DFT results

Task: estimate the rigid-ion Morse (force field) result for BaAl2SnO6 in R32.
Answer: unit cell volume (hexagonal axes) 331.8 Å³ and number of atoms in the cell 30